Computed values

Task: estimate the r²SCAN result for CaMgAuAl [#12].
Answer: distance to the convex hull 22 meV/atom, cohesive energy 3.27 eV atom⁻¹, Fermi-level density of states 0.39 per eV per atom, bare electronic specific heat coefficient γ 3.64 mJ/(mol K²), D_calc 5.45 g/cm^3 and DFT+SOC formation energy -0.587 eV atom⁻¹

Q: What does r²SCAN give for Sc11Ir4Sn9 [#65]?
A: The distance to the convex hull is 42 meV/atom, the cohesive energy is 5.02 eV atom⁻¹, the Fermi-level density of states is 0.45 per eV per atom, the bare electronic specific heat coefficient γ is 25.7 mJ/(mol K²), the D_calc is 7.76 g/cm^3 and the DFT+SOC formation energy is -0.760 eV atom⁻¹.

Q: What does r²SCAN give for BaPd4In4 [#87]?
A: The distance to the convex hull is 101 meV/atom, the cohesive energy is 3.66 eV atom⁻¹, the Fermi-level density of states is 0.40 per eV per atom, the bare electronic specific heat coefficient γ is 8.46 mJ/(mol K²) and the D_calc is 7.84 g/cm^3.

Q: What does r²SCAN give for HfZr2InB [#123]?
A: The distance to the convex hull is 45 meV/atom, the cohesive energy is 5.75 eV atom⁻¹, the Fermi-level density of states is 0.51 per eV per atom, the bare electronic specific heat coefficient γ is 6.05 mJ/(mol K²), the D_calc is 8.12 g/cm^3 and the DFT+SOC formation energy is -0.488 eV atom⁻¹.

Task: estimate the r²SCAN result for Sr2Pd4SbAs3 [#115].
Answer: distance to the convex hull 40 meV/atom, cohesive energy 3.92 eV atom⁻¹, Fermi-level density of states 0.46 per eV per atom, bare electronic specific heat coefficient γ 10.8 mJ/(mol K²), D_calc 7.56 g/cm^3 and DFT+SOC formation energy -0.803 eV atom⁻¹

Q: What does r²SCAN give for LiNiGa [#194]?
A: The distance to the convex hull is 44 meV/atom, the cohesive energy is 3.33 eV atom⁻¹, the Fermi-level density of states is 0.49 per eV per atom, the bare electronic specific heat coefficient γ is 3.48 mJ/(mol K²) and the D_calc is 6.00 g/cm^3.

Task: estimate the r²SCAN result for La2NiSi2 [#12].
Answer: distance to the convex hull 25 meV/atom, cohesive energy 5.13 eV atom⁻¹, Fermi-level density of states 0.44 per eV per atom, bare electronic specific heat coefficient γ 5.15 mJ/(mol K²) and D_calc 5.81 g/cm^3

Task: estimate the r²SCAN result for TaNb2As [I-4].
Answer: distance to the convex hull 21 meV/atom, cohesive energy 6.38 eV atom⁻¹, Fermi-level density of states 0.54 per eV per atom, bare electronic specific heat coefficient γ 5.12 mJ/(mol K²), D_calc 10.6 g/cm^3 and DFT+SOC formation energy -0.466 eV atom⁻¹

Task: estimate the r²SCAN+rVV10 result for Sc3In3TiSe8 [#166].
Answer: distance to the convex hull 50 meV/atom, cohesive energy 4.48 eV atom⁻¹, Fermi-level density of states 0.11 per eV per atom, bare electronic specific heat coefficient γ 3.8 mJ/(mol K²) and D_calc 5.07 g/cm^3

Q: What does r²SCAN give for MnZn2 [P-62m]?
A: The distance to the convex hull is 5 meV/atom, the cohesive energy is 2.16 eV atom⁻¹, the Fermi-level density of states is 0.33 per eV per atom, the bare electronic specific heat coefficient γ is 2.37 mJ/(mol K²) and the D_calc is 7.27 g/cm^3.

Q: What does r²SCAN+rVV10 give for GdRhI [#164]?
A: The distance to the convex hull is 10 meV/atom, the cohesive energy is 4.98 eV atom⁻¹, the Fermi-level density of states is 0.11 per eV per atom, the bare electronic specific heat coefficient γ is 0.78 mJ/(mol K²), the D_calc is 7.35 g/cm^3 and the DFT+SOC formation energy is -1.116 eV atom⁻¹.

Q: What does r²SCAN give for SrIrGa2 [#63]?
A: The distance to the convex hull is 28 meV/atom, the cohesive energy is 4.27 eV atom⁻¹, the Fermi-level density of states is 0.48 per eV per atom, the bare electronic specific heat coefficient γ is 4.52 mJ/(mol K²), the D_calc is 8.11 g/cm^3 and the DFT+SOC formation energy is -0.610 eV atom⁻¹.

Q: What does r²SCAN give for Ti13Bi3 [#38]?
A: The distance to the convex hull is 53 meV/atom, the cohesive energy is 4.32 eV atom⁻¹, the Fermi-level density of states is 0.57 per eV per atom, the bare electronic specific heat coefficient γ is 21.4 mJ/(mol K²), the D_calc is 6.86 g/cm^3 and the DFT+SOC formation energy is -0.068 eV atom⁻¹.

Q: What does r²SCAN give for TiPt6Ga [#123]?
A: The distance to the convex hull is 0.0 meV/atom, the cohesive energy is 5.93 eV atom⁻¹, the Fermi-level density of states is 0.50 per eV per atom, the bare electronic specific heat coefficient γ is 9.44 mJ/(mol K²), the D_calc is 17.84 g/cm^3 and the DFT+SOC formation energy is -0.699 eV atom⁻¹.

Q: What does r²SCAN give for Y5Sc3 [Cmmm]?
A: The distance to the convex hull is 86 meV/atom, the cohesive energy is 4.00 eV atom⁻¹, the Fermi-level density of states is 1.31 per eV per atom, the bare electronic specific heat coefficient γ is 24.64 mJ/(mol K²) and the D_calc is 3.92 g/cm^3.

Q: What does r²SCAN give for TiW7 [#229]?
A: The distance to the convex hull is 7 meV/atom, the cohesive energy is 7.62 eV atom⁻¹, the Fermi-level density of states is 0.31 per eV per atom, the bare electronic specific heat coefficient γ is 5.92 mJ/(mol K²), the D_calc is 17.51 g/cm^3 and the DFT+SOC formation energy is -0.050 eV atom⁻¹.